formula & space group & theory & remark & bulk over shear modulus & longitudinal sound speed [km/s] & transverse sound speed [km/s] & mean sound speed [km/s] & Debye temperature [K] & minimum lattice thermal conductivity [W/(m K)] \\
\hline
Sc$_{2}$Co & #140 & r2SCAN & metallic, and in good metals electrons carry most of the heat & 6.14 & 4.54 & 1.66 & 1.89 & 212 & 0.62 \\
CaFe$_{4}$Sb$_{12}$ skutterudite & - & r2SCAN & metallic, and in good metals electrons carry most of the heat & 1.35 & 4.46 & 2.72 & 3.01 & 315 & 0.68 \\
MgNbPd2 & P4/mmm & r2SCAN & metallic, and in good metals electrons carry most of the heat & 2.11 & 5.22 & 2.81 & 3.14 & 372 & 0.96 \\
MgRh2Si & P4/mmm & r2SCAN & metallic, and in good metals electrons carry most of the heat & 2.50 & 5.50 & 2.81 & 3.15 & 392 & 1.1 \\